| compound | space group | case | method | remark | result |
|---|---|---|---|---|---|
| amorphous Sb21Ge12Se50Te17 | - | - | r²SCAN with HSE06's shift | a learned potential made the glass | refractive index at 1550 nm 3.231 |
| rhombohedral C2 Cu3 Ni3 | R32 | - | PBEsol | - | density of states within about 0.2 eV of the Fermi level 0.416 states/eV per atom |
| Ga5P3As2 | Imm2 | neutral P vacancy (site 2 of 2), 50-atom cell | r2SCAN | - | net spin moment of the cell 1 μB; largest spin moment on one atom 0.183 μB |
| tetragonal Ga3 Os1 | P42/mnm | (001) biaxial strain, ε = +1.2% | r2SCAN | - | energy relative to the unstrained cell 3.684 meV/atom; mean in-plane stress, positive in tension 2.705 GPa |
| triclinic Cl6 In1 Tl2 V1 | P-1 | - | r²SCAN+U+rVV10 | - | distance to the next valence band of its spin 0.00 eV |
| hexagonal Cu2 Ga2 In1 | P63/mmc | - | r2SCAN | - | interband ε2 (0.5 eV) 99; interband ε2 (0.75 eV) 54; interband ε2 (1 eV) 44; interband ε2 (1.25 eV) 31; interband ε2 (1.5 eV) 27; interband ε2 (2 eV) 28 |
| monoclinic Cd1 Cl2 O2 Pb2 | C2/m | - | r²SCAN+rVV10 | - | nearest neighbours (Cd–O) 2.15 Å; nearest neighbours (Pb–O) 2.30 Å; nearest neighbours (Cd–Cl) 2.73 Å |
| YScSn2 | Pmc21 | - | r2SCAN | - | states at the Fermi level per eV per atom of its element (Y 4d) 0.61; states at the Fermi level per eV per atom of its element (Sc 3d) 0.80; states at the Fermi level per eV per atom of its element (Sn 5s) 0.010; states at the Fermi level per eV per atom of its element (Sn 5p) 0.19 |